Calculated properties

We ran r2SCAN+rVV10 on RbF·2H2O [Ama2, #40] and found that its M_tot is 0.00 μB per formula unit.
When GaNbMoO7 [P21/c, #14] is calculated with r2SCAN+rVV10, the magnetic moment is 0.00 μB/formula unit.
We ran LDA on Ni3Co4Ru [P4/mmm, #123] (remark: another spin order may be lower) and found that its total spin moment is 6.70 μB/formula unit.
When Sc6Cr2InS3 [C2/m] is calculated with r2SCAN+SOC (remark: not the ground state), the net moment is 8.08 μB/formula unit.
We ran GGA-PBEsol on PbCaZrRuO6 [F-43m, #216] (remark: another spin order may be lower) and found that its M_tot per f.u. is 2.02 μB.
We ran r²SCAN on Ti8Se3 [C2/m, #12] and found that its net magnetic moment is 0.00 μB/formula unit.
When cubic CoSe2 [Pa-3] is calculated with PBE+U, the magnetic moment per formula unit is 1.00 μB.
We ran r²SCAN on Na2SiO3 [Cmc21, #36] and found that its magnetic moment is 0.00 μB/formula unit.